formula	symmetry	method	result
Mg2LaSb2	Cmcm, orthorhombic	r2SCAN+rVV10	unit cell volume (20 atoms) 534.2 Å³
Pt2Pd3	Immm	MACE-MPA-0 (machine-learned potential)	unit cell volume 154.4 Å³; number of formula units Z 2
hafnium germanate	Cmmm, orthorhombic	GGA-PBEsol	unit cell volume (Z = 2) 131.1 Å³; volume per atom 10.92 Å³
α-NaFeO2-type BiKSe2	-	HSE06+D3	unit cell volume (hexagonal axes) 343.3 Å³; number of formula units Z 3; volume per atom 28.61 Å³
Al4Cu5Hf	P4/mmm, tetragonal	HSE	unit cell volume (10 atoms) 139.6 Å³
Ta2CrTiO8	Imm2, orthorhombic	GGA-PBEsol	unit cell volume (24 atoms) 262.1 Å³
IrSe2	Pnma	HSE06+D3	unit cell volume (24 atoms) 449.8 Å³; volume per atom 18.74 Å³
Pb3SeTe2	P-3m1, trigonal	PET-OMat-S (machine-learned potential)	unit cell volume (6 atoms) 201.3 Å³
Nb2WTaSi4P4	I4mm, tetragonal	r²SCAN	unit cell volume (24 atoms) 357.7 Å³
SiP2S6	R3, rhombohedral	r2SCAN+rVV10	unit cell volume (hexagonal axes, Z = 3) 554.3 Å³; volume per atom 20.53 Å³
Hg2Mg3SeTe4	Cm, monoclinic	HSE	unit cell volume (20 atoms) 658.8 Å³
Mg2ZnP2	P3m1	r²SCAN	unit cell volume (Z = 1) 91.45 Å³
Fe4Rb4O7Cl2	P-3, trigonal	GGA-PBE	unit cell volume (Z = 1) 379.1 Å³
Pd2RuZr3Er3	P-62m, hexagonal	r²SCAN	unit cell volume 199.1 Å³; number of atoms in the cell 9
P2S18	P-1, triclinic	r2SCAN+D4	unit cell volume 530.0 Å³; number of formula units Z 1
RbTlS	R3m	HSE	unit cell volume (hexagonal axes, 9 atoms) 316.1 Å³